When K2ZnCr4O14·2H2O (P-1) is calculated with DFT (r2SCAN), the elastic constant (C11) is 34.8 GPa, the elastic constant (C12) is 27.4 GPa, the elastic constant (C13) is 17.6 GPa, the elastic constant (C22) is 46.6 GPa, the elastic constant (C23) is 21.2 GPa and the elastic constant (C33) is 37.9 GPa.
When CaAgCu₂Cl₆ (P1̄) is calculated with r2SCAN+U, the field gradient Vzz (Ag) is -4.37 ×10²¹ V/m², the field gradient's asymmetry (Ag) is 0.57, the field gradient Vzz (Ca) is 0.74 ×10²¹ V/m², the field gradient's asymmetry (Ca) is 0.31, the quadrupole coupling size (Ca) is 0.725 MHz and the highest NQR line (Ca) is 0.154 MHz.
We ran PBEsol+DMFT at 600 K with a fixed double counting on B20 MnSi (P2₁3) (double counting: fixed, bands: pbesol, kelvin: 600) and found that its magnetic ions' share of the states at the poorer edge of the gap by DMFT, taken as 0 if there is no gap or a wide band sets it is 0.00 %.
When HgSnSe2 (P4/mmm) is calculated with DFT (r2SCAN), the density of states within about 0.2 eV of the Fermi level is 0.229 states/eV per atom and the mean Fermi velocity is 8.614 10⁵ m/s.
We ran r2SCAN-L on Pt₅S₃Se₅Te₂ (P3m1) ((0001) biaxial strain, ε = -1%) and found that its calculated band gap is 0.00 eV.
When PbTcF₆ (C2/m) is calculated with DFT (r2SCAN), the mean spins with what they induce (Tc) is 3 μB.
When BaGa₂HfO₆ (R3̄) is calculated with DFT (r2SCAN), the formation energy is -2.81 eV/atom.
When CaYCu4 (Immm) is calculated with DFT (r2SCAN), the elastic constant (C11) is 120 GPa, the elastic constant (C12) is 80.5 GPa, the elastic constant (C13) is 53.8 GPa, the elastic constant (C22) is 121 GPa, the elastic constant (C23) is 50.4 GPa and the elastic constant (C33) is 77.0 GPa.
We ran r2SCAN+rVV10 on KAgTiBr₆ (P3̄1c) and found that its energy above hull is 57 meV/atom, its cohesive energy is 3.23 eV/atom and its density is 3.94 g/cm³.
We ran r2SCAN + SOC on Cr₅Pt₃ (Cmmm) and found that its spin magnetisation is 0.34 T.
When Ca₃Se₂S (Immm) is calculated with r2SCAN+rVV10, the shear modulus is 39.4 GPa, the Young's modulus is 96.0 GPa, the Poisson ratio is 0.22, the density is 3.46 g/cm³, the hydrostatic bulk modulus is 56.7 GPa and the universal anisotropy index is 0.35.
When CeAg₃Te₃ (R3̄) is calculated with r2SCAN+rVV10, the magnetisation is 0.059 T.
We ran DFT (LDA) on PtNi₅Al₆ (010) (Cmmm) (18.5 Å thick film) and found that its density of states within about 0.2 eV of the Fermi level is 0.437 states/eV per atom.
We ran r2SCAN+rVV10 on Ge (110) deposited on V₂MoO₈ (010) and found that its shortest distance across is 1.83 Å and its interface dipole is -1.96 eV.
When LiRuAs₂O₆ (R3) is calculated with SevenNet-l3i5 (machine-learned potential) (remark: not the ground state; doubtful), the lowest optical phonon at the zone centre (negative if imaginary) is -72.37 cm⁻¹.
We ran DFT (r2SCAN) on MgFeRh2C (P4/mmm) and found that its bulk modulus is 189 GPa.